Calculated properties

compound	symmetry	functional	unit-cell volume [Å³]	number of atoms in the cell	volume per atom [Å³]
SrS3	P-421m	HSE	180.2	8	22.53